{"compound": "Ti4Be2O (titanium beryllium oxide)", "space_group": "Fd-3m", "method": "DFT (r2SCAN)", "total magnetic moment [μB/formula unit]": 0.00}
{"compound": "L12 PtNi3", "method": "DFT-PBEsol", "total magnetic moment [μB/formula unit]": 2.39}
{"compound": "W9PoO30", "space_group": "P1", "method": "r2SCAN+U", "total spin moment [μB/formula unit]": 0.00}
{"compound": "FeAlSb", "space_group": "I4/mmm", "method": "r2SCAN+rVV10", "net magnetic moment [μB per formula unit]": 0.00}
{"compound": "Mo5B3 (molybdenum boride)", "space_group": "I4/mcm", "method": "DFT (r2SCAN)", "total spin moment [μB per formula unit]": 0.00}
{"compound": "Mo4Rh8CoNi3 intermetallic", "space_group": "Cm", "method": "hybrid DFT (HSE06)", "remark": "another spin order may be lower", "magnetic moment [μB per formula unit]": 4.13}
{"compound": "Sr2TiVO6 (strontium titanium vanadium oxide)", "space_group": "P4/mmm", "method": "DFT (r2SCAN)", "remark": "other calculations of this phase find no net moment", "M_tot per f.u. [μB]": 1.0}
{"compound": "dibarium ferrite", "space_group": "C2/c", "method": "r2SCAN+U", "total spin moment [μB/formula unit]": 0.00}
{"compound": "NaCu3S2", "space_group": "I-42d", "method": "DFT (r2SCAN)", "magnetic moment per formula unit [μB]": 0.00}
{"compound": "Sr2Sc5O9", "space_group": "C2/m", "method": "DFT (r2SCAN)", "total magnetic moment [μB/formula unit]": 0.00}
{"compound": "Cs4BeAl3Ti3O12(AsO4)", "space_group": "P1", "method": "DFT (r2SCAN)", "total magnetic moment per formula unit [μB]": 0.00}
{"compound": "Fe4Co intermetallic", "space_group": "I4/mmm", "method": "vdW-DF-C09", "total magnetic moment per formula unit [μB]": 11.40}
{"compound": "Ca2IrO4", "space_group": "P-62m", "method": "DFT (r2SCAN)", "remark": "the magnetic order is undecided", "magnetic moment [μB per formula unit]": 0.33}
{"compound": "TlFeBr4 (thallium iron bromide)", "space_group": "Pnna", "method": "DFT (r2SCAN)", "remark": "not the ground state", "total magnetic moment per formula unit [μB]": 5.00}
{"compound": "LiMnOF2", "space_group": "Cc", "method": "DFT (r2SCAN)", "magnetic moment per formula unit [μB]": 0.00}
{"compound": "SmPd2Pb intermetallic", "space_group": "Fm-3m", "method": "DFT (r2SCAN)", "remark": "4f moments left out", "magnetic moment per formula unit [μB]": 0.00}